Calculated properties

| formula | space group | functional | result |
|---|---|---|---|
| AlGa3As4 | P-4m2 | GFN1-xTB (tight binding) | conventional cell volume 187.3 Å³; number of formula units Z 1 |
| MgCd2Zn3Se6 | P3m1 | DFT (PBEsol) | conventional cell volume (12 atoms) 298.2 Å³ |
| KScO₂ | P4/nmm | vdW-DF-cx | conventional cell volume 131.7 Å³; number of atoms in the cell 8 |
| AlZn₃ | R-3m | r2SCAN-L | conventional cell volume (hexagonal axes, 12 atoms) 181.2 Å³; volume per atom 15.10 Å³ |
| Sn₆PdSe₂ | P-62m | r2SCAN meta-GGA | conventional cell volume (Z = 1) 230.4 Å³ |
| xenon | P6₃/mmc | rVV10 | conventional cell volume (2 atoms) 108.4 Å³ |
| LaLuO3 | Pm-3m | r2SCAN meta-GGA | conventional cell volume 75.45 Å³; number of formula units Z 1 |
| Pt₇Pd₂ | P-31m | EAM (force field) | conventional cell volume (9 atoms) 134.3 Å³; volume per atom 14.92 Å³ |
| Na2HgSnS4 | I-4 | r2SCAN meta-GGA | conventional cell volume (Z = 2) 431.5 Å³ |
| ZnNiCr₄Te₈ | F-43m | r2SCAN meta-GGA | conventional cell volume (56 atoms) 1423 Å³ |
| Ga₆N₂P₂BiSb | P1 | HSE06 hybrid DFT | conventional cell volume (12 atoms) 233.3 Å³ |
| Sr₁₄Mg₂₇Sb₂₈ | P3 | r2SCAN meta-GGA | conventional cell volume 2122 Å³; number of atoms in the cell 69 |
| CaPtAu2 | P4/mmm | r2SCAN meta-GGA | conventional cell volume (4 atoms) 73.08 Å³ |
| TiCr₄Ge₃ | I4/mcm | DFT-LDA | conventional cell volume (32 atoms) 398.7 Å³ |
| vanadium dioxide(M2) | - | r2SCAN+U | conventional cell volume 237.1 Å³; number of formula units Z 8 |
| TiNb₃Pd₁₂ | P-3m1 | SevenNet-0 (machine-learned potential) | conventional cell volume (16 atoms) 249.9 Å³; volume per atom 15.62 Å³ |
| TiNb | Pm-3m | r2SCAN meta-GGA | conventional cell volume (2 atoms) 34.67 Å³ |
| beta-germanium(IV) nitride | - | r2SCAN meta-GGA | conventional cell volume (14 atoms) 172.6 Å³; volume per atom 12.33 Å³ |
| In₂Ga₂PSb₃ | Pmm2 | PET-OMat-S (machine-learned potential) | conventional cell volume 244.9 Å³; number of formula units Z 1 |
| In₂Ga₂Al₃P₇ | R3m | WC | conventional cell volume (hexagonal axes) 917.8 Å³; number of formula units Z 3 |
| ScTaBi | I4/mmm | r2SCAN meta-GGA | conventional cell volume (12 atoms) 266.2 Å³; volume per atom 22.18 Å³ |
| CuInSnSe₄ | Imma | MACE-MPA-0 (machine-learned potential) | conventional cell volume (28 atoms) 694.5 Å³ |
| gamma-titanium aluminide | - | DFT-LDA | conventional cell volume (2 atoms) 30.64 Å³; volume per atom 15.32 Å³ |
| Ru₂CuAl₃ | Cmmm | PET-OMAD-S (machine-learned potential) | conventional cell volume (Z = 2) 155.6 Å³; volume per atom 12.97 Å³ |